Task: estimate the r²SCAN result for Na5Al4F17 (Immm).
Answer: cell volume (Z = 2) 642.2 Å³

Task: estimate the r²SCAN+rVV10 result for orthorhombic BiSrLi (Pnma).
Answer: cell volume 342.7 Å³ and number of formula units Z 4

Task: estimate the SevenNet-0 (machine-learned potential) result for tetragonal PtZr2H2 (I4/mmm).
Answer: cell volume 133.5 Å³, number of formula units Z 2 and volume per atom 13.35 Å³

Task: estimate the r²SCAN result for LaHf (Pm-3m).
Answer: cell volume (Z = 1) 55.93 Å³ and volume per atom 27.96 Å³

Task: estimate the r²SCAN result for Y4HfZrP6 (Cmmm).
Answer: cell volume 505.7 Å³ and number of formula units Z 2

Task: estimate the r²SCAN+rVV10 result for rhombohedral RuNa2Br6 (R-3).
Answer: cell volume (hexagonal axes, Z = 3) 741.9 Å³

Q: What does r²SCAN give for monoclinic Fe3MnY2La2O12 (P2_1/c)?
A: The cell volume is 469.2 Å³ and the number of formula units Z is 2.

Q: What does r²SCAN give for La3Au8Sn3 (Immm)?
A: The cell volume is 647.9 Å³ and the number of formula units Z is 2.

Q: What does HSE give for ZrTeSe (Cm)?
A: The cell volume (12 atoms) is 291.3 Å³ and the volume per atom is 24.27 Å³.

Task: estimate the SevenNet-l3i5 (machine-learned potential) result for monoclinic Ga3LuC3 (Cc).
Answer: cell volume 368.0 Å³ and number of formula units Z 4

Q: What does r²SCAN give for tetragonal AlFe2Ti (P4/mmm)?
A: The cell volume (4 atoms) is 48.65 Å³ and the volume per atom is 12.16 Å³.

Q: What does r²SCAN+D3(BJ) give for trigonal Pt3NbSe6Te2 (P3m1)?
A: The cell volume (Z = 1) is 271.6 Å³ and the volume per atom is 22.64 Å³.

Task: estimate the GGA-PBE result for rhombohedral CdMgTe2 (R3m).
Answer: cell volume (hexagonal axes) 421.2 Å³ and number of formula units Z 3

Q: What does r²SCAN give for trigonal SnTa (P-3m1)?
A: The cell volume is 2126 Å³, the number of formula units Z is 40 and the volume per atom is 26.58 Å³.

Task: estimate the r²SCAN result for orthorhombic Ir2La7Te2 (Imm2).
Answer: cell volume 696.1 Å³, number of formula units Z 2 and volume per atom 31.64 Å³

Task: estimate the GGA-PBE result for GeO2 (C2/c).
Answer: cell volume 397.3 Å³ and number of atoms in the cell 24

Q: What does PET-MAD-S 1.6 (machine-learned potential) give for NaSb (P4/mmm)?
A: The cell volume (Z = 1) is 51.45 Å³.

Task: estimate the GGA-PBEsol result for tetragonal Ag2TeI4 (I4/m).
Answer: cell volume (Z = 2) 484.7 Å³

Task: estimate the HSE result for orthorhombic IrRu5MoW (Amm2).
Answer: cell volume 221.1 Å³ and number of formula units Z 2

Q: What does r²SCAN give for tetragonal NbBiO4 (I4_1/amd)?
A: The cell volume (Z = 4) is 376.5 Å³.

Task: estimate the PBE+D3(BJ) result for trigonal Re2W2S3Se5 (P3m1).
Answer: cell volume 224.1 Å³ and number of formula units Z 1

Q: What does r²SCAN give for tetragonal SnPdCu2S4 (I-42m)?
A: The cell volume (16 atoms) is 317.4 Å³.

Q: What does GGA-PBEsol give for orthorhombic ordered CdSn0.5Ge0.5As2 (Fmm2)?
A: The cell volume (32 atoms) is 845.8 Å³ and the volume per atom is 26.43 Å³.

Task: estimate the SevenNet-l3i5 (machine-learned potential) result for tetragonal AgRh6Cr (P4/mmm).
Answer: cell volume (Z = 1) 116.0 Å³